Within r²SCAN, AuRuY<sub>2</sub> (Fm-3m, No. 225) is found to have an incompressibility of 108 GPa.